First-principles data

HSE06 predicts that the random-alloy phase of LaFe0.5V0.5O3 (P2_1/c) has a calculated bandgap energy of 2.15 eV.
HSE06 predicts that tetragonal In2Se5 (I4/m) has a calculated direct gap Eg^dir of 2.15 eV and a bandgap calculated with spin–orbit coupling (SOC) of 1.93 eV.